Computed values

[DFT (LDA)] Li4HI3 (Pm-3m): directional harmonic mean hole mass ⟨1/mh*⟩⁻¹ = 1.125 m_0, polycrystalline shear modulus in the Voigt-Reuss-Hill approximation = 17.81 GPa, modulus of elasticity (Hill average) = 43.37 GPa, highest Γ-point phonon frequency of the simulation cell = 344.1 1/cm, Voigt-Reuss-Hill Poisson ratio ν_VRH = 0.217, polycrystalline longitudinal sound velocity = 3.580 km s⁻¹